Calculated properties

## SnC (tin carbide) (space group P63mc)
SevenNet-l3i5 (machine-learned potential) results
unit cell volume: 130.9 Å³
number of atoms in the cell: 8